We ran HSE06 hybrid DFT on GaSbO4 [No. 12] (under +0.75% shear between [010] and [001]) and found that its theoretical smallest direct gap is 3.333 eV. When Sr3La2Te10 [No. 139] is calculated with rev-vdW-DF2, the volume is 33.1 Å³/atom. We ran r²SCAN shifted to the HSE06 gap on Li3PaO4 [I4/mmm] and found that its refractive index at long wavelengths is 1.89, its electronic permittivity is 3.59, its refractive index at 589 nm is 1.92, its birefringence at long wavelengths is 0.084, its birefringence at 589 nm is 0.085 and its Abbe number is 45. When LiScPuCl6 [No. 163] is calculated with r²SCAN+rVV10, the formation energy is -2.35 eV/atom. We ran r²SCAN+U on CdSnVF6 [No. 163] and found that its energy above hull is 100 meV/atom, its density is 4.77 g/cm³ and its formation energy with spin-orbit coupling is -2.552 eV/atom. When Bi2MgO5 [No. 14] is calculated with r2SCAN meta-GGA, the theoretical band gap is 1.32 eV. When the 119Sn Mössbauer spectrum of LaCu2Sn2 [No. 129] is calculated with r2SCAN meta-GGA, the mean isomer shift against CaSnO3 or SnO2 is 1.82 mm/s. We ran r²SCAN+U on RbV2MoO8 [No. 2] and found that its theoretical least direct gap is 1.15 eV. When MgNiCu [Imma] is calculated with r2SCAN meta-GGA, the shear modulus is 54.8 GPa, the Young's modulus is 143 GPa, the Poisson ratio is 0.30, the density is 6.06 g/cm³, the hydrostatic bulk modulus is 121 GPa and the universal anisotropy index is 0.23. When Sc8Ag2Zn [No. 12] is calculated with r2SCAN meta-GGA (remark: metallic, and in good metals electrons carry most of the heat), the bulk over shear modulus is 1.85, the longitudinal sound speed is 5.25 km/s, the transverse sound speed is 2.94 km/s, the mean sound speed is 3.27 km/s, the Debye temperature is 348 K and the minimum lattice thermal conductivity is 0.79 W/(m K). When NaSc(BH4)4 [No. 63] is calculated with r2SCAN meta-GGA, the percent change of axes for 1 percent of volume (a) is 0.19, the percent change of axes for 1 percent of volume (b) is 0.35 and the percent change of axes for 1 percent of volume (c) is 0.46. When electrons in MgZnSe2 [No. 156] is calculated with r²SCAN with spin–orbit coupling, the highest power factor over relaxation time (300 K) is 1.7 ×10¹⁰ W/(m K² s), the highest power factor over relaxation time (600 K) is 4.5 ×10¹⁰ W/(m K² s) and the highest power factor over relaxation time (900 K) is 8.1 ×10¹⁰ W/(m K² s). When holes in AgF [No. 194] is calculated with r²SCAN with spin–orbit coupling (remark: The undoped crystal's own electrons and holes change the coefficient by 10 μV/K or more up to 10¹⁹ per cm³ at 300 K, up to 10²⁰ at 600 K and up to 10²¹ at 900 K, and the second set's often at heavier doping and lower temperature too. Those values, of which some even have their sign reversed, hang on the gap, and on giving electrons and holes the same relaxation time. r2SCAN usually makes a gap too narrow. HSE06 gives these bands a gap of 1.43 eV), the highest power factor over relaxation time (300 K) is 31 ×10¹⁰ W/(m K² s), the highest power factor over relaxation time (600 K) is 49 ×10¹⁰ W/(m K² s) and the highest power factor over relaxation time (900 K) is 42 ×10¹⁰ W/(m K² s). When Ca2Ni3AgSb4 [No. 115] is calculated with r2SCAN meta-GGA, the nearest neighbours (Ni–Sb) is 2.48 Å, the nearest neighbours (Ag–Sb) is 2.70 Å and the nearest neighbours (Ca–Sb) is 3.34 Å. When Sr3Si5 [Cmcm] is calculated with r2SCAN meta-GGA, the wavelength (dip in reflectance) is 610 nm and the reflectance (dip in reflectance) is 37 %. When NaGdSe2 [No. 166] (biaxially strained by -0.8% in the (0001) plane) is calculated with BLYP+U, the net magnetic moment is 1.75 μB/atom.